Simulation summary

MgMnPt₂ (space group Cmmm, no. 65) by r2SCAN → formation energy per atom -0.82 eV/atom
NiV₂O₄ (space group Imma, no. 74) by r2SCAN → formation energy per atom -2.20 eV/atom
CdPb₂O₂Cl₂ (space group C2/m, no. 12) by rev-vdW-DF2 → formation energy per atom -1.34 eV/atom
Au₂TlBiCl₆ (space group R-3, no. 148) by SG4 (remark: doubtful: it includes the strain energy of another functional's geometry) → formation energy per atom -0.49 eV/atom